Computed values

Ba2YF7 (C2/c, #15)
functional: r²SCAN
ΔH_f: -4.3 eV per atom

Na4Tb3PuS8 (R-3m, #166)
functional: r²SCAN
nearest-neighbour bond length d(Tb–S): 2.76 Å
nearest-neighbour bond length d(Pu–S): 2.80 Å
nearest-neighbour bond length d(Na–S): 2.90 Å